DFT results

At the RPBE level, the (001) surface of Na5GaGe2 (P21/m) (remark: relaxed again to a volume 9% larger than its try's) shows an adsorption energy of C by RPBE of 4.04 eV.